{"formula": "Pd6CuSb", "sg": "C2/m", "xc": "DFT (r2SCAN)", "color coordinate L*": 83, "CIELAB red-green coordinate a*": 1, "b* value": 4, "C*_ab": 4}
{"formula": "NiAs-type BeTe", "sg": "P63/mmc", "xc": "hybrid DFT (HSE06)", "calculated E_g (with SOC) [eV]": 0.00, "observed": "BeTe (F-43m): band gap = 2.8 eV (indirect)"}
{"formula": "Ca2Pt3Al5", "sg": "Cmc21", "xc": "DFT (r2SCAN)", "Ca 3d partial density of states at the Fermi level per eV per Ca atom": 0.38, "Pt 5d partial density of states at the Fermi level per eV per Pt atom": 0.21, "Al 3p partial density of states at the Fermi level per eV per Al atom": 0.45}
{"formula": "Ce3GaS6", "sg": "Cmc21", "xc": "DFT (r2SCAN)", "hull distance [meV atom⁻¹]": 0.0, "cohesive energy per atom [eV per atom]": 5.29, "mass density [g/cm3]": 4.44}
{"formula": "Pt2SbTe2", "sg": "P63/mmc", "xc": "r2SCAN+rVV10", "shortest Pt–Te distance [Å]": 2.69, "shortest Pt–Sb distance [Å]": 2.76}
{"formula": "ScHf2Rh4Zn", "sg": "R-3m", "xc": "DFT (r2SCAN)", "unscreened plasma frequency [eV]": 4.20, "r.m.s. Fermi speed [×10⁵ m/s]": 4.14, "interconnect figure of merit ρλ [×10⁻¹⁶ Ω m²]": 12.8, "lowest free-carrier plasma energy [eV]": 4.18, "maximum plasma frequency [eV]": 4.21, "ρλ along the most favorable axis [×10⁻¹⁶ Ω m²]": 12.8}
{"formula": "ScAlTeO6", "sg": "P-31c", "case": "Mg on Al's site, in the growth that favours it most", "xc": "r2SCAN with HSE06 band edges", "remark": "further charges may be stable", "formation energy for E_F in the middle of the band gap [eV]": 0.54}
{"formula": "K4NaAlP2", "sg": "Ibam", "xc": "DFT (r2SCAN)", "magnetic moment [μB per atom]": 0.0}
{"formula": "Sr2Pd2Al3", "sg": "C2/m", "xc": "DFT (r2SCAN)", "Pd quadrupolar coupling magnitude [MHz]": 140, "maximum palladium nuclear quadrupole resonance (NQR) frequency [MHz]": 39.4}
{"formula": "Ta8Si3B12", "sg": "P-62m", "xc": "DFT (r2SCAN)", "formation energy per atom [eV per atom]": -0.6}
{"formula": "GdRhGa", "sg": "P-62m", "xc": "DFT-PBEsol", "formation energy per atom [eV per atom]": -0.9}
{"formula": "Na2PtH4", "sg": "I4/mmm", "case": "at 300 K", "xc": "DFT (r2SCAN)", "lattice thermal conductivity along the a axis within a single 100 nm grain [W m⁻¹ K⁻¹]": 3.0, "phonon thermal conductivity in the b direction inside one 100 nm grain [W m⁻¹ K⁻¹]": 3.0, "lattice thermal conductivity along the c axis within a single 100 nm grain [W m⁻¹ K⁻¹]": 2.2}
{"formula": "La2Ti2O5S2", "sg": "I4/mmm", "case": "conduction electrons", "xc": "r2SCAN + SOC", "remark": "The undoped crystal's own electrons and holes change the coefficient by 10 μV/K or more up to 10¹⁸ per cm³ at 900 K, and the second set's often at heavier doping and lower temperature too. Those values hang on the gap, and on giving electrons and holes the same relaxation time. r2SCAN usually makes a gap too narrow. HSE06 gives these bands a gap of 1.98 eV", "Seebeck coefficient at 600 K and a carrier concentration of 1e+18 cm⁻³ [uV/K]": -635, "Seebeck coefficient at 600 K and a carrier concentration of 1e+19 cm⁻³ [uV/K]": -437, "Seebeck coefficient at 600 K and a carrier concentration of 1e+20 cm⁻³ [uV/K]": -240, "Seebeck coefficient at 600 K and a carrier concentration of 1e+21 cm⁻³ [uV/K]": -62}
{"formula": "Ca2Ir2Sn3", "sg": "C2/m", "xc": "DFT (r2SCAN)", "single-crystal elastic constant C46 [GPa]": -0.2}
{"formula": "amorphous O-Y (40 at.% Y, balance O)", "case": "aluminum interstitial (Al_i), mean over sites", "xc": "hybrid DFT (HSE06)", "remark": "this method failed its lab check; a learned potential made the glass", "Hubbard correlation energy U_eff of the center with charge +2 [eV]": -0.89}
{"formula": "HfTiRhCu3", "sg": "P4mm", "case": "on the lattice of HfTiRhAu3", "xc": "DFT (r2SCAN)", "mean distance to the closest neighbouring atom [Å]": 2.760, "average Cu-site bond length (first coordination sphere) [Å]": 2.904}